First-principles data

Formula	Space group	Theory	Energy separation between the two highest valence bands [eV]
BaCuScSe3	P2_1/m	r2SCAN+rVV10	0.21
TiTcRhGe	F-43m	r2SCAN	0.00
C22H24Cd2N10O12S2	P-1	r2SCAN+rVV10	0.00
SrMoON2	P21/c	r2SCAN	0.01
CaGe(PO4)2	C2/c	r2SCAN	0.03
SrYAgSe3	C2/m	r2SCAN+rVV10	0.46
RbInBr2	P4/mmm	r2SCAN+rVV10	2.35
dialuminum triselenide	I4_1md	r2SCAN+rVV10	0.00
Na3WO3N	Pmn2_1	r2SCAN	0.00
AlSiP	R3m	r2SCAN	0.00
LaInS3	P2_1/m	r2SCAN+rVV10	0.00
Tl4PbSe3	P4/ncc	r2SCAN+rVV10	0.57